Computed values

| compound | symmetry | theory | result |
|---|---|---|---|
| Tl3Ce2VSe6 | C2/m | r2SCAN+rVV10 | distance between the nearest vanadium and selenium atoms 2.67 angstrom; distance between the nearest cerium and selenium atoms 2.92 angstrom; distance between the nearest thallium and selenium atoms 3.23 angstrom |
| La5Ni2Te | I4/mcm | r²SCAN | distance between the nearest lanthanum and nickel atoms 2.86 angstrom; distance between the nearest lanthanum and tellurium atoms 3.44 angstrom |
| CaInN | P4/nmm | r²SCAN | distance between the nearest indium and nitrogen atoms 2.07 angstrom; distance between the nearest calcium and nitrogen atoms 2.36 angstrom |
| ScRhSb2 | P-3m1 | r²SCAN | distance between the nearest rhodium and antimony atoms 2.71 angstrom; distance between the nearest scandium and rhodium atoms 2.91 angstrom |
| Hf2ZnIn | P4/mmm | r²SCAN | distance between the nearest hafnium and indium atoms 3.01 angstrom; distance between the nearest hafnium and zinc atoms 3.01 angstrom |
| Sr3Ga3Ge2NbO14 | P321 | r²SCAN | distance between the nearest germanium and oxygen atoms 1.71 angstrom; distance between the nearest gallium and oxygen atoms 1.83 angstrom; distance between the nearest niobium and oxygen atoms 1.99 angstrom; distance between the nearest strontium and oxygen atoms 2.51 angstrom |
| KMnAuS2 | Cmme | r2SCAN+rVV10 | distance between the nearest gold and sulfur atoms 2.32 angstrom; distance between the nearest manganese and sulfur atoms 2.43 angstrom; distance between the nearest potassium and sulfur atoms 3.23 angstrom |
| TlGa3I8 | C2/m | r2SCAN+rVV10 | distance between the nearest gallium and iodine atoms 2.54 angstrom; distance between the nearest thallium and iodine atoms 3.54 angstrom |
| C10H12Cu2N10O2 | P21/c | r2SCAN+rVV10 | distance between the nearest nitrogen and hydrogen atoms 1.02 angstrom; distance between the nearest carbon and hydrogen atoms 1.09 angstrom; distance between the nearest carbon and nitrogen atoms 1.17 angstrom; distance between the nearest carbon and oxygen atoms 1.27 angstrom; distance between the nearest copper and nitrogen atoms 1.93 angstrom |
| Hf3TaRh2 | P4/mmm | r²SCAN | distance between the nearest hafnium and rhodium atoms 2.78 angstrom; distance between the nearest hafnium and tantalum atoms 2.94 angstrom |
| HfBi | Pmmn | r2SCAN+rVV10 | distance between the nearest hafnium and bismuth atoms 3.04 angstrom |
| TlMgIO6 | P312 | r²SCAN | distance between the nearest iodine and oxygen atoms 1.88 angstrom; distance between the nearest magnesium and oxygen atoms 2.04 angstrom; distance between the nearest thallium and oxygen atoms 2.29 angstrom |
| C10H12CuN4O6 | P-1 | r2SCAN+rVV10 | distance between the nearest oxygen and hydrogen atoms 0.97 angstrom; distance between the nearest nitrogen and hydrogen atoms 1.02 angstrom; distance between the nearest carbon and hydrogen atoms 1.07 angstrom; distance between the nearest carbon and oxygen atoms 1.23 angstrom; distance between the nearest carbon and nitrogen atoms 1.33 angstrom; distance between the nearest copper and nitrogen atoms 1.96 angstrom |
| K4Pa3PuTe8 | R-3m | r2SCAN+rVV10 | distance between the nearest protactinium and tellurium atoms 3.14 angstrom; distance between the nearest plutonium and tellurium atoms 3.17 angstrom; distance between the nearest potassium and tellurium atoms 3.45 angstrom |
| Y4Pt5Zn | C2/m | r²SCAN | distance between the nearest platinum and zinc atoms 2.63 angstrom; smallest platinum–platinum separation d_min 2.82 angstrom; distance between the nearest yttrium and platinum atoms 2.88 angstrom |
| Ti3Au4Al2 | P-3m1 | r²SCAN | distance between the nearest titanium and gold atoms 2.73 angstrom; distance between the nearest gold and aluminum atoms 2.75 angstrom |